First-principles data

Calculations on hexagonal Al$_{3}$CoCu$_{2}$Hf$_{3}$ (P$\bar{6}$2m, No. 189) with r²SCAN yield an energy above hull of 0.0 meV/atom, a cohesive energy of 5.19 eV/atom, a states at Fermi level of 0.58 per eV per atom, an unenhanced Sommerfeld coefficient of 12.24 mJ/(mol K²), a density of 9.38 g/cm³ and a formation energy with spin-orbit coupling of -0.484 eV/atom.
With r²SCAN+U, we obtain for trigonal Cl$_{9}$Cu$_{2}$K$_{3}$Mn (P$\bar{3}$m1, No. 164) an energy above hull of 43 meV/atom, a states at Fermi level of 0.15 per eV per atom, an unenhanced Sommerfeld coefficient of 5.2 mJ/(mol K²) and a density of 2.96 g/cm³.
Calculations on Sc2Zr4Sn3N3 (C2/c) with r²SCAN yield an energy above hull of 82 meV/atom, a cohesive energy of 5.87 eV/atom, a states at Fermi level of 0.41 per eV per atom, an unenhanced Sommerfeld coefficient of 11.5 mJ/(mol K²), a density of 6.87 g/cm³ and a formation energy with spin-orbit coupling of -1.288 eV/atom.
With r²SCAN+rVV10, we obtain for orthorhombic Cs$_{2}$FeTe$_{3}$ (Cmcm, No. 63) an energy above hull of 64 meV/atom, a cohesive energy of 3.08 eV/atom, a states at Fermi level of 0.15 per eV per atom, an unenhanced Sommerfeld coefficient of 2.10 mJ/(mol K²), a density of 4.88 g/cm³ and a formation energy with spin-orbit coupling of -0.751 eV/atom.